Calculated properties

r2SCAN meta-GGA gives monoclinic Pb₂TeO₅ (space group C2/c) an rms vibrational amplitude of lead along a single axis at T = 298 K of 0.102 Å, an rms vibrational amplitude of tellurium along a single axis at T = 298 K of 0.072 Å and an rms vibrational amplitude of oxygen along a single axis at T = 298 K of 0.107 Å.

r2SCAN meta-GGA predicts that cubic Sr₆SnO₈ (space group Fm3̄m) has a bulk modulus B_0 of 92 GPa.

r2SCAN meta-GGA predicts that rhombohedral AgAuTlBiCl₆ (space group R3) (remark: doubtful: the cell and its end members may not have kept one structure) has a ΔH_mix relative to Ag₂TlBiCl₆ (R3) and Au₂TlBiCl₆ (R3) of 6.759 meV per atom.

GW (G₀W₀@HSE06) predicts that tetragonal AgCd₂InS₄ (space group I4̄2m) (under an applied pressure of 3 GPa) has a theoretical energy gap of 2.06 eV.